First-principles data

With DFT (LDA), we obtain for half-Heusler HfIrSb (#216) (remark: without LO-TO splitting) an ω_max(Γ) of 182 cm⁻¹.

With DFT (LDA), we obtain for YZn2Si2 (C2/m) a density of states within about 0.2 eV of the Fermi energy of 0.327 states/eV per atom, a free-carrier plasma energy averaged over all directions of 5.869 eV and a mean ρ0 × λ over crystal directions of 12.46 10⁻¹⁶ Ω m².

Calculations on LaAuZn2 (R3m) with WC yield a density of states within about 0.2 eV of the Fermi energy of 0.891 states/eV per atom and a mean carrier speed at the Fermi energy of 3.721 10⁵ m/s.

With r2SCAN+rVV10, we obtain for SrIn2Te2Se2 (#66) a formation energy from the elements of -1.02 eV per atom.